Within r2SCAN+rVV10, monoclinic AsSe2 in C2, monoclinic is found to have a share of the equilibrium shape on its main form of face of 50 %.